{"compound": "Pt₄SSe₄Te₃", "space_group": "No. 8", "system": "neutral S antisite on the Pt site (S_{Pt}) (next to 5 Se and 1 Te), pure-element reservoirs, 24-atom supercell", "method": "BEEF-vdW", "remark": "doubtful: it includes the strain energy of another functional's geometry", "defect formation enthalpy ΔH_f [eV]": 1.93}
{"compound": "NaY₂AgSe₄", "space_group": "No. 10", "system": "P = 2 GPa", "method": "r2SCAN", "a [Å]": 7.023, "cell length b [Å]": 4.095, "lattice parameter c [Å]": 7.080, "crystallographic density D_x [g/cm³]": 5.419, "average nearest-neighbor distance ⟨d_NN⟩ [Å]": 2.861, "shortest Ag nearest-neighbour distance [Å]": 2.898}
{"compound": "Co3Te8", "space_group": "R-3", "method": "r2SCAN", "unsigned on-site spin magnetic moment (Co, w/ SOC) [Bohr magnetons]": 0.59, "net spin moment with SOC [μB per formula unit]": 1.00}
{"compound": "La₄AgSe₂S", "space_group": "No. 10", "method": "r2SCAN+rVV10", "DOS at the Fermi level [per eV per atom]": 0.76}
{"compound": "Sr₃(Se₂O₅)(SeO₃)Cl₂", "space_group": "No. 62", "method": "r2SCAN", "r2SCAN gap without SOC [eV]": 3.99}
{"compound": "Sr₃V₂O₈", "space_group": "No. 5", "method": "PET-OMAD-S+D3(BJ) (machine-learned potential)", "lowest q = 0 optical phonon frequency ν_opt (minus sign if imaginary) [cm⁻¹]": -52.25}
{"compound": "GeV₄Te₈", "space_group": "No. 216", "method": "r2SCAN+rVV10", "log-log slope of magnetic moment versus volume": 0.45, "modulus of hydrostatic compression [GPa]": 48.8}
{"compound": "Rb₂Sn₂O₃", "space_group": "No. 59", "method": "r2SCAN", "calculated direct band gap [eV]": 1.61}